EuAg2Zn2 (I4/mmm), on the lattice of CaAg2Zn2 by DFT-HSE06 -> D(E) averaged from about 0.2 eV below to about 0.2 eV above EF 0.405 states/eV per atom, spin polarization near EF 12.91 %, maximum local spin moment 7.055 μ_B
amorphous Ta59Y22Si19 oxide by r²SCAN+rVV10 (remark: a learned potential made the glass) -> high-frequency relative permittivity (ε∞) 3.60, static dielectric constant κ 13.3
ZnNiRhO4 (Imma) by DFT-HSE06 -> theoretical band gap in one spin channel 3.21 eV
Ge3As2P (C2/m) by r²SCAN+rVV10 -> formation energy relative to the convex hull 5 meV per atom, cohesive energy of the solid 3.68 eV atom⁻¹, D_calc 4.82 g/cc
ScPtAg (P4/nmm) by PET-MAD-S 1.6 (machine-learned potential) -> Voigt–Reuss–Hill shear modulus 32.01 GPa, modulus of elasticity (Hill average) 86.52 GPa, elastic constant C11 116.4 GPa, elastic constant C12 100.6 GPa, elastic constant C13 67.87 GPa, elastic constant C33 170.0 GPa
baddeleyite-type hafnium oxide, nearest-neighbor Al_Hf–Si_Hf pair by PBE0 (remark: the host may rearrange around Al_Hf–Si_Hf(+1)) -> (+1/0) defect level above the top of the valence band 0.97 eV
Pb3HgSe2Te2 (R3m) by DFT-PBEsol -> formation energy per atom -0.34 eV atom⁻¹
KFeScS3 (P2_1/m) by DFT-HSE06 -> theoretical energy band gap 1.72 eV
YbRhF6 (Fm-3m) by DFT-HSE06 -> theoretical Eg^dir 4.01 eV
FePd2Ni6 (C2/m), (100) surface, 10.2 Å thick layer by DFT-PBEsol -> theoretical energy band gap 0.00 eV
ZnFePO5 (P-1) by vdW-DF-cx -> maximum local spin moment 3.805 μ_B
Y3Cu6Ga5 (Immm) by DFT-r2SCAN -> imaginary dielectric function ε2 (interband only) at 3 eV 11, imaginary dielectric function ε2 (interband only) at 5 eV 8.9
BaAlF6 (R-3m) by DFT-r2SCAN -> bulk modulus 61 GPa
SrNi2IrGa4 (R-3m) by DFT-r2SCAN -> Ni 3d orbital occupancy per atom 8.9, mean energy of the filled nickel 3d states measured from the Fermi level -1.91 eV, Ir 5d orbital occupancy per atom 8.1, mean energy of the filled iridium 5d states measured from the Fermi level -3.32 eV, Ga 4s orbital occupancy per atom 1.2, mean energy of the filled gallium 4s states measured from the Fermi level -6.72 eV
K3B3O4(OH)4·2H2O (Cmc2_1) by r²SCAN with spin–orbit coupling -> spin-orbit-induced spin splitting in the valence band 1 meV, spin-splitting energy ΔE (CB) 0.00 meV
Ge3As2Se6 (R-3m), (01-18) surface, terminated by Se over As, from the bulk band edges by DFT-HSE06 -> CBM depth below vacuum 4.05 eV
K4Pa3NbO12 (Im-3m) by r²SCAN with spin–orbit coupling -> spin-orbit-induced spin splitting in the valence band 0.00 meV, linear spin-splitting coefficient for holes 0.00 eV Å, spin-splitting energy ΔE (CB) 0.00 meV, conduction band spin splitting parameter αc 0.00 eV Å
C13H17Br2N5O2Pt (P-1) by HSE06+D3(BJ) (remark: doubtful: the cell isn't fully relaxed) -> theoretical energy band gap 2.96 eV
monoclinic zirconia (P2_1/c), nearest-neighbor Al_Zr–Ca_Zr pair by DFT-HSE06 (remark: the host may rearrange around Al_Zr–Ca_Zr(+1); a lower state of Al_Zr–Ca_Zr(+1) may be missing; the host may rearrange around Al_Zr–Ca_Zr(0)) -> (+1/0) defect level above the top of the valence band 0.60 eV, (+1/0) defect level below the bottom of the conduction band 4.60 eV
K4BaGe3O9 (C2) by r²SCAN shifted to the HSE06 gap -> refractive index in the long-wavelength limit 1.65, electronic part of the relative permittivity (εel) 2.72, index of refraction at 589 nm 1.67, birefringence in the long-wavelength limit 0.010, Δn at 589 nm 0.010, Abbe's number 47
Cs2RbGe2Br7 (C2/m), Ba_Rb defect, reservoirs: phases into which the host would decompose by r²SCAN+rVV10 with HSE06 band edges -> formation energy (EF = Eg/2) 1.39 eV
amorphous C50H50 at 1.605 g/cm³ by r²SCAN+rVV10 (remark: a learned potential made the glass; this method failed its lab check; its conductivities tend to be low) -> κAF at 600 K 1.03 W/(m·K)
glassy (Bi2O3)0.404(Al2O3)0.351(TeO2)0.246 by r²SCAN+rVV10 (remark: a learned potential made the glass) -> constant-volume specific heat (harmonic approximation, 100 K) 0.152 J/(g K), constant-volume specific heat (harmonic approximation, 150 K) 0.212 J/(g K), constant-volume specific heat (harmonic approximation, 200 K) 0.260 J/(g K), constant-volume specific heat (harmonic approximation, 250 K) 0.296 J/(g K), constant-volume specific heat (harmonic approximation, 300 K) 0.323 J/(g K), constant-volume specific heat (harmonic approximation, 400 K) 0.359 J/(g K)
calcium pentafluoroaluminate (Immm) by DFT-r2SCAN -> B/G 2.29, vl 7.05 km s⁻¹, transverse speed of sound 3.70 km s⁻¹, vm 4.14 km s⁻¹, Debye temperature 519 K, theoretical minimum κL 1.4 W/(m·K)